When CrSr2F6 (I4/mmm, #139) is calculated with r²SCAN+U, the volume of the unit cell is 252.5 Å³ and the number of atoms in the cell is 18. When YSm2LiTe5 (Cmc21, #36) is calculated with r²SCAN, the volume of the unit cell (36 atoms) is 1065 Å³ and the volume per atom is 29.57 Å³. We ran PET-OMat-S (machine-learned potential) on PtMn3 (P63/mmc, #194) and found that its volume of the unit cell (8 atoms) is 97.07 Å³. We ran PET-OMat-S (machine-learned potential) on B2NAs (P-4m2, #115) and found that its volume of the unit cell (4 atoms) is 38.93 Å³. We ran r²SCAN on NbGaSrO5 (C2/c, #15) and found that its volume of the unit cell is 438.7 Å³, its number of formula units Z is 4 and its volume per atom is 13.71 Å³. We ran HSE06 on Rh2MnMg (R-3m, #166) and found that its volume of the unit cell (hexagonal axes, Z = 3) is 173.6 Å³ and its volume per atom is 14.47 Å³. When La4Mg2NiAl3 (Immm) is calculated with r²SCAN, the volume of the unit cell is 1086 Å³ and the number of formula units Z is 4. We ran MACE-MPA-0+D3(BJ) (machine-learned potential) on ZnMgO2 (R-3m, #166) and found that its volume of the unit cell (hexagonal axes) is 115.5 Å³, its number of formula units Z is 3 and its volume per atom is 9.627 Å³.